Task: estimate the rev-vdW-DF2 result for Ga3B4N4P3 (R3m).
Answer: unit cell volume (hexagonal axes) 478.5 Å³ and number of atoms in the cell 42

Q: What does r2SCAN meta-GGA give for AgAsTeO6 (P312)?
A: The conventional cell volume is 115.9 Å³ and the number of atoms in the cell is 9.

Q: What does vdW-DF give for Mg2Sb2Se3SI2 (Cm)?
A: The conventional cell volume (20 atoms) is 603.1 Å³.

Task: estimate the r2SCAN+D4 result for SiP (C2/m).
Answer: conventional cell volume (24 atoms) 497.1 Å³

Q: What does DFT-LDA give for InAlN2 (P-4m2)?
A: The unit cell volume (4 atoms) is 49.59 Å³.

Task: estimate the DFT (PBEsol) result for Hf4GaSi (I422).
Answer: unit cell volume (12 atoms) 223.8 Å³

Q: What does r2SCAN+U give for CaFeO(AsO4) (P-1)?
A: The volume of the conventional unit cell (16 atoms) is 194.1 Å³.

Q: What does HSE06 hybrid DFT give for ilmenite-type MgGeO3 (R-3)?
A: The unit cell volume (hexagonal axes) is 289.9 Å³ and the number of atoms in the cell is 30.

Q: What does r2SCAN meta-GGA give for NaAu2TaSe4 (P-42m)?
A: The conventional cell volume is 263.3 Å³, the number of formula units Z is 1 and the volume per atom is 32.91 Å³.

Task: estimate the Stillinger-Weber (force field) result for Cd6Zn2Se5Te3 (P3m1).
Answer: cell volume V 456.1 Å³ and number of formula units Z 1

Q: What does DFT (PBE) give for aluminum nitride (P-6m2)?
A: The unit cell volume is 18.00 Å³ and the number of atoms in the cell is 2.

Q: What does SevenNet-0 (machine-learned potential) give for TaCoSi (F-43m)?
A: The unit-cell volume is 178.5 Å³ and the number of formula units Z is 4.

Task: estimate the HSE06 hybrid DFT result for Ba2Zn2O2SeTe (P3m1).
Answer: conventional cell volume (8 atoms) 196.6 Å³ and volume per atom 24.57 Å³

Q: What does DFT-LDA give for MgAg2GeS4 (I-4)?
A: The unit cell volume is 337.3 Å³ and the number of atoms in the cell is 16.

Q: What does PET-OMAD-S (machine-learned potential) give for BiNbTe4 (Pmn21)?
A: The unit cell volume (12 atoms) is 363.1 Å³.

Task: estimate the r2SCAN meta-GGA result for Cu3NbO4 (Pnma).
Answer: unit-cell volume (32 atoms) 423.4 Å³

Task: estimate the DFT (PBEsol) result for Ti5Cu (Cmmm).
Answer: unit cell volume (Z = 2) 187.8 Å³

Q: What does r2SCAN meta-GGA give for hexagonal barium titanate?
A: The unit cell volume (30 atoms) is 396.3 Å³.

Q: What does HSE06+D3 give for Ge6Sb3As (Pm)?
A: The unit cell volume is 254.5 Å³ and the number of atoms in the cell is 10.

Task: estimate the DFT-LDA result for GeSi3O8 (Immm).
Answer: cell volume 195.1 Å³, number of atoms in the cell 24 and volume per atom 8.127 Å³

Task: estimate the r2SCAN meta-GGA result for TaBeB (I-4m2).
Answer: conventional cell volume (12 atoms) 118.7 Å³

Q: What does r2SCANh give for CaHf(BO3)2 (R-3)?
A: The cell volume V (hexagonal axes) is 335.7 Å³ and the number of formula units Z is 3.

Q: What does r2SCAN+rVV10 give for USn2F8 (C2/m)?
A: The conventional cell volume (Z = 2) is 315.5 Å³.

Task: estimate the r2SCAN meta-GGA result for Al2ZrO5 (Pbam).
Answer: unit cell volume (32 atoms) 309.8 Å³